First-principles data

Formula & Symmetry & Method & Remark & Energy of mixing ΔE$_{mix}$ (reference states: PbTe and SnTe, both in space group Fm$\bar{3}$m) [meV per atom] \\
\hline
SnPb$_{3}$Te$_{4}$ & Pm$\bar{3}$m, #221 & DFT (r2SCAN) & doubtful: it includes the strain energy of another functional's geometry & 5.347 \\